Simulation summary

## Fe<sub>4</sub>AsP [#99]
SCAN results
net magnetic moment: 0.00 μB per formula unit

## CrNb<sub>2</sub>CN<sub>2</sub> [#71]
LDA results
net magnetic moment: 0.00 μB per formula unit

## Zn<sub>2</sub>InCr<sub>3</sub>O<sub>8</sub> [#5]
r2SCAN results
total magnetic moment: 0.00 μB/formula unit

## AlVO<sub>4</sub> [#12]
r2SCAN results
total spin moment: 0.00 μB per formula unit

## Au<sub>2</sub>GeP<sub>3</sub> [#7]
r2SCAN results
total spin moment: 0.00 μB/formula unit

## Rb<sub>2</sub>KNpF<sub>8</sub> [#119]
r2SCAN results
total spin moment per formula unit: 2.00 μB

## MnFe<sub>2</sub>Pd<sub>3</sub>Ni<sub>6</sub> [#25]
r2SCAN results
remark: another spin order may be lower
total spin moment: 15.4 μB per formula unit

## Pr4CoSn8 [Pmm2]
r2SCAN results
remark: 4f moments left out
magnetic moment per formula unit: 0.00 μB

## Zn<sub>35</sub>MoO<sub>36</sub> [#156]
r²SCANh results
remark: the magnetic order is undecided
magnetic moment: 2.44 μB/formula unit

## Ti<sub>2</sub>Ta<sub>4</sub>C<sub>5</sub> [#12]
r2SCAN results
net moment per formula unit: 0.00 μB

## Sn2HfRuO6 [P4/mmm]
RPBE results
remark: another spin order may be lower
net magnetic moment: 1.71 μB/formula unit

## LaCuO2 [P21/m]
r²SCAN+U+rVV10 results
total magnetic moment per formula unit: 0.00 μB